Simulation summary

## Rb$_2$CsTeF [P4/mmm, tetragonal]
r2SCAN+rVV10 results
unsigned quadrupole coupling constant (QCC) of Rb: 13.3 MHz
highest pure quadrupole resonance frequency of rubidium: 6.63 MHz
Te-site V$_{zz}$: 6.26 ×10²¹ V/m²
(V$_{xx}$ − V$_{yy}$)/V$_{zz}$ at the Te site: 0.00
F-site V$_{zz}$: -1.31 ×10²¹ V/m²
(V$_{xx}$ − V$_{yy}$)/V$_{zz}$ at the F site: 0.00

## InNpO4(OH)2 [P-1]
r2SCAN shifted to the HSE06 gap results
static refractive index n(0): 2.01
ε$_{inf}$: 4.04
refractive index at 589 nm: 2.07
birefringence in the long-wavelength limit: 0.328
birefringence value (Δn) at λ = 589 nm: 0.359
Abbe's number: 21

## Pb$_2$CuO$_2$H$_2$Cl$_3$ [I4$_1$/acd, tetragonal]
r2SCAN+rVV10 results
mean atoms-in-molecules (AIM) basin volume for Pb: 23.3 Å3
mean atoms-in-molecules (AIM) basin volume for Cu: 13.2 Å3
mean atoms-in-molecules (AIM) basin volume for O: 14.1 Å3
mean atoms-in-molecules (AIM) basin volume for H: 2.1 Å3
mean atoms-in-molecules (AIM) basin volume for Cl: 28.4 Å3

## film of tetragonal MoSi$_2$ (001) on hexagonal GaN (10-10)
r2SCAN+rVV10 with HSE06 band edges results
remark: this method failed a lab check: a barrier's change between two metals on one substrate
n-type SBH: 0.864 eV
p-type SBH: 2.34 eV

## Ag$_3$PO$_4$ [C2/c, monoclinic], hole transport
HSE06 with spin–orbit coupling results
Seebeck coefficient at 600 K and a carrier concentration of 1e+18 cm⁻³: 699 μV/K
Seebeck coefficient at 600 K and a carrier concentration of 1e+19 cm⁻³: 501 μV/K
Seebeck coefficient at 600 K and a carrier concentration of 1e+20 cm⁻³: 304 μV/K
Seebeck coefficient at 600 K and a carrier concentration of 1e+21 cm⁻³: 120 μV/K

## AlNi$_2$Hf$_2$Sb [I-42d, tetragonal]
DFT-HSE06 results
calculated band gap: 0.65 eV

## (111) KCs$_2$As surface [F-43m, cubic]
DFT-r2SCAN results
remark: may be polar
surface energy γ: 0.22 J/m^2

## CaAs$_2$S$_4$ [P1, triclinic]
DFT-r2SCAN results
powder SHG coefficient: 71.0 pm/V
largest nonlinear optical coefficient d with fundamental and second harmonic polarised in the same direction: 158 pm/V
Miller's delta: 0.291 pm/V

## RuCuO$_4$ [Pnc2, orthorhombic]
DFT-r2SCAN results
ρ: 6.34 g cm⁻³
energy relative to the most stable decomposition products: 35 meV per atom
cohesive energy E$_c$: 4.44 eV atom⁻¹
total density of states (TDOS) at E$_F$: 0.19 per eV per atom

## Au$_5$Eu [P6/mmm, hexagonal]
DFT-r2SCAN results
G: 27.7 GPa
E: 76.7 GPa
Poisson's ratio ν: 0.38
ρ: 15 g cm⁻³
incompressibility K: 108 GPa
universal anisotropy index A^U: 0.55

## Cs2Se5 [C2/m]
r2SCAN+rVV10 shifted to the HSE06 gap results
n(589 nm) nearly ⊥ bc: 2.82
index of refraction along b at a wavelength of 589 nm: 4.09
n (λ = 589 nm, E at 7° to c): 4.19

## Al$_3$Cu$_2$Ca [P6/mmm, hexagonal]
DFT-r2SCAN results
G: 68.4 GPa
E: 163 GPa
Poisson's ratio ν: 0.19
ρ: 4.06 g cm⁻³
incompressibility K: 88.6 GPa
universal anisotropy index A^U: 0.05

## Na$_2$RbSbS$_4$ [I-42m, tetragonal]
r2SCAN+rVV10 shifted to the HSE06 gap results
static refractive index n(0): 1.99
ε$_{inf}$: 3.94
refractive index at 589 nm: 2.06
birefringence in the long-wavelength limit: 0.033
birefringence value (Δn) at λ = 589 nm: 0.036
Abbe's number: 17

## AlBiSr$_2$O$_6$ [I4/m, tetragonal]
DFT-r2SCAN results
ΔE$_f$: -2.48 eV atom⁻¹

## CdCu$_2$SiSe$_4$ [Pmn2$_1$, orthorhombic], conduction electrons
HSE06 with spin–orbit coupling results
peak thermoelectric power factor per relaxation time at room temperature: 1.5 ×10¹⁰ W/(m K² s)
peak thermoelectric power factor per relaxation time at 600 K: 4.1 ×10¹⁰ W/(m K² s)
peak thermoelectric power factor per relaxation time at 900 K: 7.4 ×10¹⁰ W/(m K² s)

## Ti$_2$Si [P6$_3$/mmc, hexagonal]
DFT-r2SCAN results
DOS at the Fermi level: 0.11 per eV per atom